crystal, space group, method, result
Ge2SeTe, Cm, DFT-PBEsol, unit cell volume (8 atoms) 191.5 Å³
HfZrO4, Pc, SevenNet-l3i5 (machine-learned potential), unit cell volume 138.6 Å³; number of atoms in the cell 12
Co3Si, "P63/mmc, No. 194", DFT-PBEsol, unit cell volume (Z = 2) 82.34 Å³
Ni4CuIn5, "P4/m, No. 83", DFT (LDA), unit cell volume (10 atoms) 145.6 Å³